Simulation summary

1. Ta4Pt4SiGe3 in Pm: r2SCAN meta-GGA average distance from Ta to its 15 nearest neighbors 3.016 Å